Calculated properties

1. Sr2MgIr4Ge3 (P-4m2), Ir-193 Mossbauer data: r2SCAN mean isomer shift against Ir metal 0.30 mm/s